At the r2SCAN+U level, Cs2KV3F12 (P-1) shows an incompressibility of 32 GPa. At the r2SCAN meta-GGA level, Ca3Th2UN6 (C2/m) shows a Drude plasma frequency of 1.86 eV, a square root of the mean-square Fermi velocity of 2.58 ×10⁵ m/s, a resistivity–mean free path product (ρλ) of 39.7 ×10⁻¹⁶ Ω m², a lowest plasma frequency ω_p of 1.48 eV, a Drude plasma energy (maximum over directions) of 2.39 eV and a ρ_0λ along the best axis of 26.4 ×10⁻¹⁶ Ω m². According to r2SCAN meta-GGA, a GdSi contact to Si(100), with segregated Al has an energy per unit interface area of 0.76 J m-2. At the r2SCAN meta-GGA level, Sr6Cr9O2S22 (R-3) (at 600 K) shows a phonon frequency at 50% of cumulative κ_lat (grain size 100 nm) of 38 1/cm and a phonon frequency at 90% of cumulative κ_lat (grain size 100 nm) of 125 1/cm.